First-principles data

- rhombohedral LaNiO3: r²SCAN ratio of the second-greatest to the greatest of the three principal plasma energies 0.98, share of sunlight that a flat surface absorbs 69 %, transmittance of daylight through a film 200 nm thick 0.00 %, plasmonic quality −ε1/ε2 at 555 nm 0.00, reflectance at 555 nm 24 %, contrast of the reflectance between polarisations at 555 nm 2 points
- Ba3Al5 (P63/mmc): r²SCAN ratio of the second-greatest to the greatest of the three principal plasma energies 0.85, share of sunlight that a flat surface absorbs 46 %, transmittance of daylight through a film 10 nm thick 25 %, plasmonic quality −ε1/ε2 at 800 nm 0.00, reflectance at 800 nm 52 %, contrast of the reflectance between polarisations at 800 nm 1 points